Simulation summary

r2SCAN + SOC gives electrons in CaSn4Te5 (space group I4/mmm) (remark: The undoped crystal's own electrons and holes change the coefficient by 10 μV/K or more up to 10¹⁹ per cm³ at 600 K and up to 10²⁰ at 900 K, and the second set's often at heavier doping and lower temperature too. Those values, of which some even have their sign reversed, hang on the gap, and on giving electrons and holes the same relaxation time. r2SCAN usually makes a gap too narrow. HSE06 gives these bands a gap of 0.32 eV) a (PF/τ)_max (300 K) of 17 ×10¹⁰ W/(m K² s), a (PF/τ)_max (600 K) of 67 ×10¹⁰ W/(m K² s) and a (PF/τ)_max (900 K) of 140 ×10¹⁰ W/(m K² s). r2SCAN + SOC predicts that CB electrons in RbGaCl<sub>4</sub> (space group Pnma, orthorhombic) has a highest power factor normalised by the relaxation time at 300 K with a Seebeck coefficient of magnitude no less than 100 microvolts per K of 3.2 ×10¹⁰ W/(m K² s) and a highest power factor normalised by the relaxation time at 600 K with a Seebeck coefficient of magnitude no less than 100 microvolts per K of 12 ×10¹⁰ W/(m K² s). r2SCAN + SOC predicts that positive charge carriers (holes) in RbAsO<sub>2</sub> (space group Pbcm, orthorhombic) (remark: The holes are so heavy that they may hop rather than move in bands, which the calculation assumes) has a (PF/τ)_max (300 K) of 14 ×10¹⁰ W/(m K² s), a (PF/τ)_max (600 K) of 18 ×10¹⁰ W/(m K² s) and a (PF/τ)_max (900 K) of 18 ×10¹⁰ W/(m K² s). r2SCAN + SOC predicts that positive charge carriers (holes) in SrAs<sub>3</sub> (space group C2/m, monoclinic) (remark: The undoped crystal's own electrons and holes change the coefficient by 10 μV/K or more up to 10²⁰ per cm³ at 300 K, up to 10²⁰ at 600 K and up to 10²⁰ at 900 K, and the second set's often at heavier doping and lower temperature too. Those values, of which some even have their sign reversed, hang on the overlap, and on giving electrons and holes the same relaxation time. r2SCAN can close a real gap) has a (PF/τ)_max (300 K) of 2.4 ×10¹⁰ W/(m K² s), a (PF/τ)_max (600 K) of 6.7 ×10¹⁰ W/(m K² s) and a (PF/τ)_max (900 K) of 9.7 ×10¹⁰ W/(m K² s).